Simulation summary

[self-consistent phonons (a learned potential corrected by r²SCAN, on DFT's structure as the potential relaxed it when warm)] cubic CsPbF3 [Pm-3m], temperature: 300: vibrational free energy at 300 K by SCPH in a potential corrected to r2SCAN = -67.6 meV per atom, vibrational entropy at 300 K by SCPH in a potential corrected to r2SCAN = 223.5 J/(mol K), temperature from which it is stable by SCPH in a potential corrected to r2SCAN = 280 K
[self-consistent phonons (a learned potential corrected by r²SCAN, on DFT's structure as the potential relaxed it when warm)] trigonal SrZn₂N₂ (strontium zinc nitride) [P3̄m1], temperature: 300: vibrational free energy at 300 K by SCPH in a potential corrected to r2SCAN = 12.2 meV per atom, vibrational entropy at 300 K by SCPH in a potential corrected to r2SCAN = 124.5 J/(mol K), temperature from which it is stable by SCPH in a potential corrected to r2SCAN = 0.0 K
[self-consistent phonons (a learned potential corrected by r²SCAN, on DFT's structure as the potential relaxed it when warm)] tetragonal Na₂Li₂Cu₂Se₃ (sodium lithium copper selenide) [I4mm], temperature: 300: vibrational free energy at 300 K by SCPH in a potential corrected to r2SCAN = -27.7 meV per atom, vibrational entropy at 300 K by SCPH in a potential corrected to r2SCAN = 316.8 J/(mol K)
[self-consistent phonons (a learned potential corrected by r²SCAN, on DFT's structure as the potential relaxed it when warm)] tetragonal BeAl₂SnAs₄ (beryllium aluminum tin arsenide) [I4̄], temperature: 300: vibrational free energy at 300 K by SCPH in a potential corrected to r2SCAN = 1.2 meV per atom, vibrational entropy at 300 K by SCPH in a potential corrected to r2SCAN = 222.4 J/(mol K), temperature from which it is stable by SCPH in a potential corrected to r2SCAN = 0.0 K
[self-consistent phonons (a learned potential corrected by r²SCAN, on DFT's structure as the potential relaxed it when warm)] orthorhombic ILaO₂Sr [Cmcm], temperature: 300: vibrational free energy at 300 K by SCPH in a potential corrected to r2SCAN = -17.6 meV per atom, vibrational entropy at 300 K by SCPH in a potential corrected to r2SCAN = 168.0 J/(mol K), temperature from which it is stable by SCPH in a potential corrected to r2SCAN = 0.0 K
[self-consistent phonons (a learned potential corrected by r²SCAN+rVV10, on DFT's structure as the potential relaxed it when warm)] triclinic Cl₆NaPPd [P1], temperature: 300: vibrational free energy at 300 K by SCPH in a potential corrected to r2SCAN = -22.7 meV per atom, vibrational entropy at 300 K by SCPH in a potential corrected to r2SCAN = 315.0 J/(mol K), anharmonicity σ, without zero-point motion, at 300 K by SCPH in a potential corrected to r2SCAN = 0.27
[self-consistent phonons (a learned potential corrected by r²SCAN, on DFT's structure as the potential relaxed it when warm)] trigonal BeGeHLa [P3m1], temperature: 300: vibrational free energy at 300 K by SCPH in a potential corrected to r2SCAN = 50.2 meV per atom, vibrational entropy at 300 K by SCPH in a potential corrected to r2SCAN = 85.6 J/(mol K), temperature from which it is stable by SCPH in a potential corrected to r2SCAN = 0.0 K
[self-consistent phonons (a learned potential corrected by r²SCAN, on DFT's structure as the potential relaxed it when warm)] tetragonal FPSrZn [P4/nmm], temperature: 300: vibrational free energy at 300 K by SCPH in a potential corrected to r2SCAN = -11.2 meV per atom, vibrational entropy at 300 K by SCPH in a potential corrected to r2SCAN = 122.0 J/(mol K), temperature from which it is stable by SCPH in a potential corrected to r2SCAN = 0.0 K
[self-consistent phonons (a learned potential corrected by r²SCAN, on DFT's structure as the potential relaxed it when warm)] triclinic As₄CuInSi₄ [P1], temperature: 300: vibrational free energy at 300 K by SCPH in a potential corrected to r2SCAN = -1.5 meV per atom, vibrational entropy at 300 K by SCPH in a potential corrected to r2SCAN = 285 J/(mol K), temperature from which it is stable by SCPH in a potential corrected to r2SCAN = 0.0 K, anharmonicity σ, without zero-point motion, at 300 K by SCPH in a potential corrected to r2SCAN = 0.18
[self-consistent phonons (a learned potential corrected by r²SCAN, on DFT's structure as the potential relaxed it when warm)] Sn2Re6Se11 [R-3c], temperature: 300: vibrational free energy at 300 K by SCPH in a potential corrected to r2SCAN = -28.2 meV per atom, vibrational entropy at 300 K by SCPH in a potential corrected to r2SCAN = 676 J/(mol K), anharmonicity σ, without zero-point motion, at 300 K by SCPH in a potential corrected to r2SCAN = 0.19